DFT results

wurtzite gallium arsenide (P63mc, #186) by r2SCAN50 → calculated largest eigenvalue gap in the neighborhood of the Fermi level 3.604 eV, calculated energy gap between occupied and unoccupied states 3.604 eV; vs experiment: GaAs (F-43m): band gap = 1.42 eV (300 K, bulk)
ordered Sr0.5Ca0.5O2 (C2, #5), substitutional Ba impurity at the Ca site, 1-in-9 replacement by PBEsol → calculated largest eigenvalue gap in the neighborhood of the Fermi level 3.043 eV, calculated energy gap between occupied and unoccupied states 3.043 eV